DFT results

Q: What does r2SCAN + SOC give for C₂₀H₂₄As₂Cl₂O₄S₄ (space group P-1, #2)?
A: The valence-band spin splitting is 0.00 meV, the valence-band spin-splitting coefficient α is 0.00 eV Å, the conduction-band spin splitting is 0.00 meV and the conduction-band spin-splitting coefficient α is 0.00 eV Å.

Q: What does PET-MAD-S 1.6 (machine-learned potential) give for Ta3VW4 (space group Cmmm)?
A: The bulk modulus B is 198 GPa.

Q: What does r2SCAN+U give for Co2SiO4 (space group Pnma) (at 300 K)?
A: The median free path of the heat carriers is 26 nm, the thermal-conductivity-weighted median phonon group velocity is 3.5 km s⁻¹ and the median phonon scattering time for heat-carrying modes is 7.7 ps.

Q: What does HSE06 + SOC give for electrons in SbSiSe3 (space group R-3)?
A: The 900 K Seebeck coefficient when doped to 1e+18 carriers per cubic centimeter is -504 uV/K, the 900 K Seebeck coefficient when doped to 1e+19 carriers per cubic centimeter is -336 uV/K, the 900 K Seebeck coefficient when doped to 1e+20 carriers per cubic centimeter is -202 uV/K and the 900 K Seebeck coefficient when doped to 1e+21 carriers per cubic centimeter is -106 uV/K.

Q: What does r2SCAN give for Li2ThGeSe4 (space group P2/m)?
A: The magnitude of the Ge quadrupole coupling constant is 8.00 MHz and the max. NQR freq. (Ge) is 1.33 MHz.

Q: What does r2SCAN give for Au₇BaGe₂ (space group Cmmm, #65)?
A: The partial DOS of Ba 5d states at E_F per eV and Ba atom is 0.19, the partial DOS of Au 5d states at E_F per eV and Au atom is 0.087, the partial DOS of Ge 4s states at E_F per eV and Ge atom is 0.058 and the partial DOS of Ge 4p states at E_F per eV and Ge atom is 0.48.

Task: estimate the r2SCAN result for Zn₃BaLi₄F₁₂ (space group R32, #155).
Answer: hull distance 84 meV atom⁻¹, cohesive energy (E_coh) 4.16 eV/atom and volumetric mass density 3.80 g/cm³

Task: estimate the r2SCAN+rVV10 result for AlTa2Te4 (space group P21/c).
Answer: C44 11.4 GPa, C55 7.8 GPa, C66 66.1 GPa, C15 -1.9 GPa, C25 2.9 GPa and C35 -0.5 GPa

Q: What does HSE06 give for a neutral phosphorus interstitial in In₄PAsSb₂ (space group I-42m, #121) (32-atom host supercell, chemical potentials taken from the elemental phases) (remark: doubtful)?
A: The E_form is 2.50 eV.

Task: estimate the r2SCAN+U result for CaFe4O6 (space group Cmcm).
Answer: upper limit of the phonon spectrum 679 1/cm, average phonon frequency 316 1/cm, first-moment Debye temperature 606 K, largest gap in the vibrational density of states (VDOS) 0 1/cm, zero-point energy 58.7 meV atom⁻¹ and c_V(298 K) 0.620 J g⁻¹ K⁻¹

Task: estimate the PBE0 result for Cd₄KRbCs₂Sb₄ (space group C2/m, #12) (P = 6 GPa) (remark: doubtful: the cell's symmetry or starting geometry may have kept it from a lower structure).
Answer: calculated VBM–CBM gap 0.82 eV

Q: What does r2SCAN give for TlNbTi₂(010) surface (space group Cmcm, #63)?
A: The specific surface energy is 1.68 J m⁻².

Q: What does HSE06 give for InIr₂Nb₂Sb(101) surface (space group I-42d, #122) (half a layer of Ir termination above NbSb, from the bulk band edges)?
A: The surface IP is 4.51 eV.

Q: What does r2SCAN with HSE06 band edges give for dysprosium on the germanium site in Be₂Ge₂As₃P (space group C2, #5) (optimal growth conditions for forming the defect)?
A: The formation energy E_f of the defect with charge +1 for a Fermi level at the top of the valence band is 3.71 eV, the formation energy E_f of the defect with charge 0 for a Fermi level at the top of the valence band is 3.31 eV and the formation energy E_f of the defect with charge -1 for a Fermi level at the top of the valence band is 3.35 eV.

Task: estimate the r2SCAN result for Ga₄InAlAg₂La₂ (space group Pmm2, #25).
Answer: average volume per atom 21.5 A^3/atom

Q: What does r2SCAN + SOC give for Al₆C₃N₂ (space group R-3m, #166) (remark: The undoped crystal's own electrons and holes change the coefficient by 10 μV/K or more up to 10²⁰ per cm³ at 300 K, up to 10²¹ at 600 K and up to 10²¹ at 900 K, and the second set's often at heavier doping and lower temperature too. Those values, of which some even have their sign reversed, hang on the gap, and on giving electrons and holes the same relaxation time. r2SCAN can close a real gap. HSE06 gives these bands a gap of 0.40 eV)?
A: The 300 K thermoelectric power (TEP) without doping is -91 uV/K, the 600 K thermoelectric power (TEP) without doping is -81 uV/K and the 900 K thermoelectric power (TEP) without doping is -75 uV/K.